Computed values

According to PBEsol+DMFT at 600 K with a fixed double counting, NiFe2Se3 (Cmme) (double counting: fixed, kelvin: 600) has a percentage of magnetic-ion-derived states at the poorer edge of the DMFT gap Eg, reported as 0 if Eg is zero or set by a wide band of 0.00 %.